DFT results

hybrid DFT (HSE06) run on TlNdS2 (space group R-3m), sulfur antisite on the thallium site (S_Tl) (remark: 4f levels left out) finished: charge-state transition level (-/0) referenced to the VBM = 0.00 eV, charge-state transition level (-/0) under the CBM = 2.16 eV
DD-RSH-CAM run on CdGaAsS (space group R3m), carbon incorporated on the arsenic sublattice (C_As) finished: charge-state transition level (-/0) referenced to the VBM = 0.04 eV, charge-state transition level (-/0) under the CBM = 1.59 eV